Simulation summary

crystal, space group, functional, remark, result
TaSi3C4, #38, MACE-MPA-0 (machine-learned potential), -, unit cell volume 185.4 Å³; number of formula units Z 2
Mg4SbPN6, #8, DFT (PBEsol), -, unit cell volume (24 atoms) 292.9 Å³; volume per atom 12.21 Å³
AgHg2InSe4, #121, CAM-B3LYP, -, conventional cell volume (16 atoms) 464.3 Å³
MgScSe2, #166, DFT (r2SCAN), -, "unit cell volume (hexagonal axes, Z = 3) 245.6 Å³"
YPO4, P21/c, r2SCAN+rVV10, -, cell volume V 269.3 Å³; number of atoms in the cell 24; volume per atom 11.22 Å³
AlBN2, #156, LAK, -, unit cell volume 33.23 Å³; number of formula units Z 1
Ru3Ir, #221, DFT (PBE), -, unit-cell volume 56.10 Å³; number of atoms in the cell 4
sodium hydride (NaH), #225, DFT (PBEsol), -, volume of the conventional unit cell (8 atoms) 110.0 Å³; volume per atom 13.75 Å³
BiHBrI, #156, rev-vdW-DF2, -, conventional cell volume 414.9 Å³; number of atoms in the cell 16; volume per atom 25.93 Å³
Y5PdIn4, #123, DFT (r2SCAN), -, cell volume V 255.0 Å³; number of formula units Z 1
Au2InGaAlSn, #115, DFT (r2SCAN), -, volume of the conventional unit cell 127.7 Å³; number of atoms in the cell 6; volume per atom 21.28 Å³
Ag4TeSe2, #1, DFT (r2SCAN), -, unit cell volume 328.2 Å³; number of formula units Z 2
MgSO4, I41/amd, hybrid DFT (HSE06), -, cell volume (24 atoms) 247.3 Å³
nickel(II) oxide (NiO), #119, DFT (PBE), not the ground state, unit-cell volume (4 atoms) 44.10 Å³
wurtzite magnesium telluride, -, SCAN, -, unit cell volume (Z = 2) 134.6 Å³
Cd6S5Se, #21, PET-OMAD-S (machine-learned potential), -, volume of the unit cell 606.6 Å³; number of atoms in the cell 24
URhAl, #189, PET-OMat-S (machine-learned potential), -, volume of the unit cell (9 atoms) 168.1 Å³
LaY2IrO7, Cmcm, DFT (r2SCAN), -, unit cell volume 585.7 Å³; number of formula units Z 4
Sn4C3Ge, #115, PBE+D3(BJ), -, volume of the unit cell (Z = 1) 152.3 Å³
ScNb, #11, DFT (r2SCAN), -, conventional cell volume (4 atoms) 82.68 Å³; volume per atom 20.67 Å³
CaSiO2(OH)2, Fdd2, r2SCAN+rVV10, -, unit cell volume (Z = 8) 619.5 Å³; volume per atom 9.680 Å³
La2AlO2, #139, HSEsol+SOC, -, conventional cell volume (Z = 2) 231.5 Å³
lanthanum tritelluride (LaTe3), #63, rev-vdW-DF2, -, unit cell volume 513.8 Å³; number of formula units Z 4
SiGe2N4, #122, WC, -, unit-cell volume (28 atoms) 304.9 Å³; volume per atom 10.89 Å³